wolframite-type NiWO4, structure optimized with r2SCAN+U by r²SCAN with its own U and V -> calculated band gap 4.03 eV; vs experiment: band gap 2.97 eV (wolframite)
PbO in Cmcm, no. 63 by HSE -> calculated band gap 2.12 eV; vs experiment: PbO (tetragonal, P4/nmm): band gap 1.9 eV (indirect)
K3Hg2PtO6 in C2/m, no. 12 by r²SCAN -> calculated band gap 0.00 eV
MgI2·8H2O in Cmce by HSE -> calculated band gap 5.04 eV
Pb2CoPuO6 in C2/m, no. 12 by HSE -> calculated band gap 1.76 eV
n-butane (C4H10) by SCAN0 -> calculated band gap 9.50 eV
Cr2W2O9 in P21/c by r²SCAN -> calculated band gap 0.32 eV
Te2Se in R3m, no. 160, +2.4% equibiaxial strain in (0001) by GW (G₀W₀@r²SCAN) -> calculated band gap 0.45 eV
NaMo3O8 in C2/m, no. 12 by r²SCAN+U -> calculated band gap 2.43 eV
BaLa8Ir4 in C2/m, no. 12, (110) surface, thickness t = 8.2 Å by HSE -> calculated band gap 0.00 eV
RuAgF6 in R-3, no. 148, +2.4% strain applied along the [0001] axis by HSE -> calculated band gap 2.44 eV
Ti2AlC in R3m, no. 160, (11-20) surface, thickness t = 9.1 Å by DFT-LDA -> calculated band gap 0.00 eV; vs experiment: bulk Ti2AlC (MAX phase, P63/mmc): band gap 0 eV (a metal, no gap)